Calculated properties

## Co6Ni8Pt (R-3)
DFT-r2SCAN results
absolute value of the spin moment μS at the Co site (SOC included): 2.01 Bohr magnetons
absolute value of the spin moment μS at the Ni site (SOC included): 0.77 Bohr magnetons
absolute value of the spin moment μS at the Pt site (SOC included): 0.36 Bohr magnetons
total spin magnetization with SOC: 17.22 μB per formula unit

## PdCrTe4 (C2/m)
r2SCAN+rVV10 results
absolute value of the spin moment μS at the Cr site (SOC included): 2.99 Bohr magnetons

## GdTl3 (Pm-3m)
DFT-r2SCAN results
absolute value of the spin moment μS at the Gd site (SOC included): 7.17 Bohr magnetons

## Br6MgNpTl (P-31c)
r2SCAN+U results
absolute value of the spin moment μS at the Np site (SOC included): 3.66 Bohr magnetons
total spin magnetization with SOC: 3.89 μB per formula unit

## Ta3CrAl2C2 (P3m1)
DFT-r2SCAN results
absolute value of the spin moment μS at the Cr site (SOC included): 2.01 Bohr magnetons
total spin magnetization with SOC: 2.26 μB per formula unit

## Cl6Li2Re (Pnnm)
DFT-r2SCAN results
absolute value of the spin moment μS at the Re site (SOC included): 1.79 Bohr magnetons

## Sr2MnSn2O8 (C2/m)
r2SCAN+U results
absolute value of the spin moment μS at the Mn site (SOC included): 2.68 Bohr magnetons

## FeIrO5 (P-1)
r2SCAN+U results
absolute value of the spin moment μS at the Fe site (SOC included): 3.78 Bohr magnetons
total spin magnetization with SOC: 3.65 μB per formula unit

## Ac3K4PuTe8 (R-3m)
r2SCAN+rVV10 results
absolute value of the spin moment μS at the Pu site (SOC included): 4.82 Bohr magnetons
total spin magnetization with SOC: 4.87 μB per formula unit

## Cs2VI5 (Fmm2)
r2SCAN+U+rVV10 results
absolute value of the spin moment μS at the V site (SOC included): 1.99 Bohr magnetons

## K2Ag2PuS4 (C2/m)
DFT-r2SCAN results
absolute value of the spin moment μS at the Pu site (SOC included): 3.94 Bohr magnetons

## CoIr3 (Cmmm)
DFT-r2SCAN results
absolute value of the spin moment μS at the Co site (SOC included): 2.02 Bohr magnetons

## BaLaO6SrW (P-1)
r2SCAN+U results
absolute value of the spin moment μS at the W site (SOC included): 0.42 Bohr magnetons
total spin magnetization with SOC: 0.97 μB per formula unit

## Cl7In3U (Cm)
r2SCAN+U results
absolute value of the spin moment μS at the U site (SOC included): 1.76 Bohr magnetons
total spin magnetization with SOC: 1.89 μB per formula unit

## Bi2RhTi4 (I4/mcm)
DFT-r2SCAN results
absolute value of the spin moment μS at the Ti site (SOC included): 0.56 Bohr magnetons

## Al2PdPtTi2 (P-6m2)
DFT-r2SCAN results
absolute value of the spin moment μS at the Ti site (SOC included): 0.44 Bohr magnetons

## SnP3O9 (P-6c2)
DFT-r2SCAN results
absolute value of the spin moment μS at the Sn site (SOC included): 0.17 Bohr magnetons

## O6PtRuSr2 (C2/m)
DFT-r2SCAN results
absolute value of the spin moment μS at the Pt site (SOC included): 0.26 Bohr magnetons
absolute value of the spin moment μS at the Ru site (SOC included): 1.37 Bohr magnetons
total spin magnetization with SOC: 2.08 μB per formula unit

## Hf2Pd3Ti (Cmmm)
DFT-r2SCAN results
absolute value of the spin moment μS at the Ti site (SOC included): 1.17 Bohr magnetons

## GdSiI (P-3m1)
r2SCAN+rVV10 results
absolute value of the spin moment μS at the Gd site (SOC included): 7.05 Bohr magnetons

## K2La2PaS6 (C2/m)
r2SCAN+rVV10 results
absolute value of the spin moment μS at the Pa site (SOC included): 0.81 Bohr magnetons
total spin magnetization with SOC: 0.93 μB per formula unit

## Ir8NiRh2 (C2/m)
DFT-r2SCAN results
absolute value of the spin moment μS at the Ni site (SOC included): 0.10 Bohr magnetons

## FrRbSe3V (C2/m)
r2SCAN+rVV10 results
absolute value of the spin moment μS at the V site (SOC included): 0.55 Bohr magnetons

## NiRb2S4Ta (Fddd)
r2SCAN+rVV10 results
absolute value of the spin moment μS at the Ni site (SOC included): 0.82 Bohr magnetons
total spin magnetization with SOC: 1.00 μB per formula unit